Calculated properties

| Formula | Symmetry | Method | Vibrational free energy (50 K) [meV/atom] | Vibrational free energy (100 K) [meV/atom] | Vibrational free energy (200 K) [meV/atom] | Vibrational free energy (298 K) [meV/atom] | Vibrational free energy (600 K) [meV/atom] | Vibrational free energy (1000 K) [meV/atom] |
|---|---|---|---|---|---|---|---|---|
| orthorhombic CaSr2Te3 | Immm, no. 71 | r2SCAN+rVV10 | 19 | 12 | -16 | -56 | -223 | -504 |
| cryolite-type ScNa3Cl6 | - | r2SCAN | 28 | 23 | 1 | -32 | -176 | -426 |
| monoclinic SnMn5O12 | C2/m, no. 12 | r2SCAN+U+rVV10 | 80 | 79 | 73 | 62 | -7 | -152 |
| rhombohedral zinc hexafluorostannate | R-3, no. 148 | r2SCAN | 52 | 49 | 37 | 15 | -89 | -285 |
| orthorhombic EuK2F6 | Immm, no. 71 | r2SCAN | 39 | 36 | 21 | -4 | -123 | -340 |
| triclinic Ca(H2PO4)2·H2O | P-1, no. 2 | r2SCAN+rVV10 | 162 | 161 | 154 | 143 | 83 | -40 |
| rhombohedral MoY3O6 | R-3, no. 148 | r2SCAN+U | 61 | 60 | 51 | 35 | -52 | -224 |
| monoclinic CoC2O4·2H2O | - | r2SCAN+U+rVV10 | 170 | 169 | 162 | 151 | 91 | -31 |
| rhombohedral SnCs4Br6 | R-3c, no. 167 | r2SCAN+rVV10 | 10 | -2 | -41 | -93 | -296 | -626 |
| Sr2Sb2O5 | Pnma | r2SCAN | 51 | 49 | 34 | 11 | -99 | -302 |
| monoclinic lithium zinc germanate | Pc, no. 7 | r2SCAN | 74 | 73 | 66 | 53 | -24 | -180 |
| β-magnesium sulfate | - | r2SCAN | 97 | 96 | 89 | 76 | 7 | -135 |